Ra2SrPoO6 (space group R-3) was studied in HSE, where its theoretical least direct gap equals 3.44 eV, its theoretical band gap with spin-orbit coupling equals 3.38 eV and its theoretical least direct gap with spin-orbit coupling equals 3.48 eV. YAgCr2O8 (space group I-4) was studied in r²SCAN, where its electron mass (in the ab plane) equals 1.3 m_e and its electron mass (along c) equals 5.4 m_e. KIrS2 (space group P6_3/mmc) was studied in GGA-PBEsol, where its elastic constant C13 equals 42.90 GPa, its elastic constant C33 equals 86.63 GPa, its elastic constant C44 equals 32.15 GPa, its Poisson's ratio (Hill average) equals 0.273, its longitudinal speed of sound in a polycrystal equals 4.564 km/s and its transverse speed of sound in a polycrystal equals 2.552 km/s. YPdAg (space group I4mm) was studied in r²SCAN, where its field gradient Vzz (Y) equals 0.42 ×10²¹ V/m², its field gradient's asymmetry (Y) equals 0.00, its field gradient Vzz (Pd) equals -5.36 ×10²¹ V/m², its field gradient's asymmetry (Pd) equals 0.00, its quadrupole coupling size (Pd) equals 85.5 MHz and its highest NQR line (Pd) equals 25.6 MHz. Hole transport in Bi2Ge2Se5 (space group P-3m1) was studied in r²SCAN+SOC (remark: The undoped crystal's own electrons and holes change the coefficient by 10 μV/K or more up to 10¹⁹ per cm³ at 600 K and up to 10²⁰ at 900 K, and the second set's often at heavier doping and lower temperature too. Those values hang on the gap, and on giving electrons and holes the same relaxation time. r2SCAN usually makes a gap too narrow. HSE06 gives these bands a gap of 0.39 eV), where its Seebeck coefficient at 900 K (doping 1e+18 per cm³) equals 83 μV/K, its Seebeck coefficient at 900 K (doping 1e+19 per cm³) equals 155 μV/K, its Seebeck coefficient at 900 K (doping 1e+20 per cm³) equals 287 μV/K and its Seebeck coefficient at 900 K (doping 1e+21 per cm³) equals 133 μV/K. Within PET-MAD-S 1.6 (machine-learned potential), CdZnSSe (space group R3m) (-3% strain applied along the [0001] axis) is found to have a volume of 23.7 Å³/atom. Within r²SCAN, D022 TaNi3 (space group I4/mmm) is found to have a bulk modulus of 244 GPa. K2OsBr6(001) surface (space group C2/m) (film thickness 17.8 Å) was studied in HSE12, where its theoretical band gap equals 1.86 eV.